Simulation summary

- AgVF5 (space group C2/c): r2SCAN+U electron effective mass me* along the c direction 13 m₀
- CuScSe₂ (space group Pnma): r2SCAN electron effective mass along [010] 0.44 m₀, electron effective mass me* along the c direction 1.9 m₀, electron effective mass along a 2.5 m₀
- In₂Se₂S (space group I4₁md), V_Se, at the allowed chemical potentials that minimize its formation energy: r2SCAN+rVV10 with HSE06 band edges E_form (EF at midgap) 1.27 eV
- In₆ReO₁₂ (space group R3̄): r2SCAN ρ_calc 7.57 g/cm³, ΔE vs. competing phases 43 meV atom⁻¹, cohesive energy per atom 4.74 eV/atom
- Co₂Pd₂Si (space group Cmmm): r2SCAN formation energy -0.09 eV/atom
- ordered Ge₀.₅Si₀.₅S₂ (space group I4̄), Ge_Si, at the allowed chemical potentials that minimize its formation energy: r2SCAN with HSE06 band edges (remark: further charges may be stable) E_form (EF at midgap) 0.02 eV
- Ti2Ni9Si (space group R-3m), (01-12) surface, no spin: r2SCAN E_surf 2.35 J/m²
- CaGeSe₂ (space group Pmc2₁): r2SCAN electron effective mass along [010] 0.19 m₀, electron effective mass along a 0.34 m₀, electron effective mass me* along the c direction 0.46 m₀
- C-type Y₂O₃, N_O-N_O complex: HSE06 (remark: N_O–N_O(+4) may not be converged; the host may rearrange around N_O–N_O(+4)) (4+/3+) CTL above the VBM 0.78 eV, (4+/3+) CTL below the CBM 4.88 eV
- ordered Cd₀.₅Zn₀.₅O (space group Pna2₁), Hᵢ, at the allowed chemical potentials that minimize its formation energy: r2SCAN with HSE06 band edges formation energy in the +1 charge state with the Fermi level at the valence band maximum -0.95 eV
- BaNbVO6 (space group P3): r2SCAN specific heat capacity at constant volume cV (T = 298 K) 0.447 J g⁻¹ K⁻¹
- tetragonal ZrO₂ (001) contacted by tetragonal Pd₄S (001): r2SCAN+rVV10 with HSE06 band edges (remark: this method failed a lab check: a barrier's change between two metals on one substrate) n-SBH 1.73 eV, p-SBH 3.96 eV
- AgPd₂Zn (space group P4/mmm), initial space group P4/mmm: r2SCAN+SOC formation energy -0.38 eV/atom
- MgCd₃SeTe₃ (space group Amm2): PBEsol K0 42 GPa
- V₃SiC (space group Cmcm): r2SCAN relative volume increase due to zero-point motion 0.62 % of volume, equilibrium volume at room temperature 11.56 Å³ per atom, mass density at room temperature 5.54 g/cm³, static bulk modulus 226 GPa, modulus of hydrostatic compression at a temperature of 0 K 221 GPa, modulus of hydrostatic compression at a temperature of 300 K 218 GPa
- Ca2PtSn3 (space group Fmmm): r2SCAN plasma frequency 3.07 eV, √⟨v_F²⟩ 5.20 ×10⁵ m/s, product of electrical resistivity ρ and carrier mean free path λ 29.0 ×10⁻¹⁶ Ω m², min. plasma freq. 2.99 eV, maximum plasma frequency 3.12 eV, resistivity–mean free path product along the best axis 26.7 ×10⁻¹⁶ Ω m²